DFT results

[GGA-PBEsol] PbPtRh3Sb3 [P3m1, No. 156]: volume per atom = 19.5 A^3/atom
[r²SCAN] BiPbO4 [P4/mmm, No. 123]: ρ_calc = 10.22 g/cm3, E_hull (compound itself excluded from the hull) = 148 meV atom⁻¹, cohesive energy of the solid = 3.63 eV/atom, total density of states (TDOS) at EF = 0.31 per eV per atom